When sodium magnesium tin selenide (Na₂MgSnSe₄) (No. 82) is calculated with MACE-MPA-0 (machine-learned potential) (remark: doubtful: it relaxed to a cell whose proportions differ from the given one's by over 8%), the unit cell volume is 490.3 Å³ and the number of atoms in the cell is 16.
When Sr2Ni2SnSi3 (Cm) is calculated with r²SCAN, the unit cell volume (32 atoms) is 631.7 Å³ and the volume per atom is 19.74 Å³.